Calculated properties

Li2SbO4 (Imma, orthorhombic) by GGA-PBE -> formation energy -1.47 eV/atom
CsCd2ScTe4 (P3m1, trigonal) by r²SCAN -> density 5.26 g/cm³, energy above competing phases 37 meV/atom, cohesive energy 2.99 eV/atom
LiRuGa2 (P4/mmm) by GGA-PBEsol -> net magnetic moment 0.00 μB/atom
Mo3WS4Se4 (R3m, rhombohedral), two-dimensional structure, number of layers: 1 by MACE-MPA-0+D3(BJ) (machine-learned potential) -> cleavage energy 0.52 J/m2
thortveitite-type calcium pyroarsenate by r²SCAN -> volume 14.4 Å³/atom
Sr2NbSbO6 (R-3, rhombohedral) by r²SCAN -> net magnetic moment 0.00 μB/atom
Re2Al3Ge (P4mm, tetragonal) by GGA-PBE -> formation energy -0.23 eV/atom
Co2Pd2Be (I4/mmm, tetragonal), double counting: fixed, kelvin: 600 by PBEsol+DMFT at 600 K with a fixed double counting, paramagnetic -> paramagnet's gap by DMFT 0.0 eV, mass enhancement by DMFT 2.3, electronic heat capacity coefficient γ by DMFT, per formula unit 58.9 mJ/(mol K²), paramagnet's largest lasting local moment along one axis by DMFT 0.9 μB, largest instantaneous local moment along one axis by DMFT 1.60 μB
Pb2HfZrO6 (P4mm), 1 + 1 superlattice by GGA-PBEsol -> mean electron effective mass 0.32 m_e
BiAsO4 (I41/a) by HSE06, of the electrons alone, at long wavelengths -> birefringence 0.038, refractive index 2.164; vs experiment: refractive index 2.2 (β, at 589 nm, only one index listed)
Li3Ag2B2 (R-3m, rhombohedral) by r2SCAN+rVV10 -> formation energy -0.13 eV/atom
InIrS3 (Fddd, orthorhombic), spin-restricted by r²SCAN -> density 6.63 g/cm³, cohesive energy 4.26 eV/atom